Simulation summary

Formula & Space group & Theory & Remark & Net moment per formula unit [μB] \\
\hline
Ru$_{4}$Ir$_{5}$ intermetallic & R-3m & r2SCAN & - & 0.00 \\
Ca3La2N4 & P-1 & r2SCAN & - & 0.00 \\
rhodium beryllium silicide Rh$_{5}$Be$_{4}$Si & R-3m & r2SCAN & - & 0.00 \\
titanium zinc oxide Ti$_{3}$ZnO & Pm-3m & r2SCAN & - & 0.00 \\
PtCuBe$_{2}$ intermetallic & P2$_{1}$ & r2SCAN & - & 0.00 \\
Ti4TaPt5 & P4/mmm & r2SCAN & - & 0.00 \\
barium copper vanadium oxide BaCuV$_{2}$O$_{7}$ & Pnma & r²SCAN+U & the magnetic order is undecided & 1.00 \\
barium mercury zinc nitride Ba$_{2}$HgZnN$_{2}$ & I4/mmm & r2SCAN & - & 0.00 \\
uranium copper arsenide UCuAs$_{2}$ & P4/nmm & LDA+SOC & other calculations of this phase find no net moment & 1.47 \\
LaGeH & Cmcm & r2SCAN & - & 0.00 \\
cesium cerium cadmium selenide CsCeCdSe$_{3}$ & Cmcm & r²SCAN0 & in its own antiferromagnetic order & 0.00 \\
VHO & P4/mmm & r2SCAN & - & 0.00 \\